When K2TeSe2 (Cmc21) is calculated with DFT-r2SCAN, the cell volume V is 649.4 Å³ and the number of atoms in the cell is 20.
We ran DFT-PBE on rock-salt NaH and found that its cell volume V is 112.0 Å³, its number of formula units Z is 4 and its volume per atom is 14.00 Å³.
When KMnSiO4 (P1) is calculated with PBE+U, the cell volume V (Z = 2) is 217.6 Å³.
We ran mBEEF on AlPOTe2Se (P1) and found that its cell volume V (6 atoms) is 175.6 Å³.
We ran DFT-PBEsol on HfZr2ScGa4Sb4 (Imm2) and found that its cell volume V (24 atoms) is 505.5 Å³ and its volume per atom is 21.06 Å³.
When ordered In0.75Ga0.25P0.5As0.5 (Amm2) is calculated with MACE-MPA-0 (machine-learned potential), the cell volume V is 426.9 Å³, the number of atoms in the cell is 16 and the volume per atom is 26.68 Å³.
When MgPd2Zn10 (Fmmm) is calculated with DFT-r2SCAN, the cell volume V is 794.0 Å³ and the number of atoms in the cell is 52.
We ran DFT (LDA) on Ti2CSn MAX phase and found that its cell volume V is 113.1 Å³ and its number of atoms in the cell is 8.
When scheelite-type CaMoO4 (I41/a) is calculated with rVV10, the cell volume V (24 atoms) is 316.8 Å³.
When K2Li2TeS (Imma) is calculated with PET-OMAD-S (machine-learned potential), the cell volume V is 607.8 Å³ and the number of atoms in the cell is 24.
We ran DFT-PBEsol on La3Ag2Zn (P4/mmm) and found that its cell volume V (6 atoms) is 155.7 Å³ and its volume per atom is 25.95 Å³.
We ran DFT-r2SCAN on MnAl2B (Pmmm) and found that its cell volume V is 192.3 Å³, its number of atoms in the cell is 16 and its volume per atom is 12.02 Å³.
We ran DFT-PBEsol on sigma-phase Ta2Al and found that its cell volume V is 501.0 Å³ and its number of formula units Z is 10.
We ran r²SCAN+rVV10 on RbBiCl4 (C2/c) and found that its cell volume V is 817.9 Å³ and its number of formula units Z is 4.
We ran optB88-vdW on BAs (P63/mmc) and found that its cell volume V is 75.14 Å³, its number of atoms in the cell is 4 and its volume per atom is 18.79 Å³.
We ran r²SCAN+rVV10 on ZrO(CO3) (Pnma) and found that its cell volume V is 314.6 Å³, its number of formula units Z is 4 and its volume per atom is 13.11 Å³.
When AgIn2Ga3S4Se4 (P2) is calculated with DFT-HSE06, the cell volume V (Z = 1) is 354.6 Å³.
When BeMg3Se2Te2 (Pmm2) is calculated with vdW-DF3-opt2, the cell volume V (Z = 1) is 217.2 Å³ and the volume per atom is 27.15 Å³.
We ran r²SCAN+U on Zn2FeTi2AsP6O24 (R3) and found that its cell volume V (hexagonal axes, 108 atoms) is 1324 Å³.
We ran SevenNet-l3i5 (machine-learned potential) on NbMnCo3Cu3 (P-4m2) and found that its cell volume V (Z = 1) is 97.20 Å³ and its volume per atom is 12.15 Å³.
When ZrPd5Zn (P4/mmm) is calculated with DFT (LDA), the cell volume V (7 atoms) is 107.2 Å³.
When ZrMoSi (Fmmm) is calculated with PET-MAD-S 1.6 (machine-learned potential), the cell volume V is 410.7 Å³, the number of atoms in the cell is 24 and the volume per atom is 17.11 Å³.
We ran DFT-r2SCAN on Bi4Ge3O12 (I-43d) and found that its cell volume V is 1172 Å³ and its number of atoms in the cell is 76.
We ran PET-OMat-S (machine-learned potential) on Sc2AlIn3N6 (P2/m) and found that its cell volume V (12 atoms) is 141.7 Å³.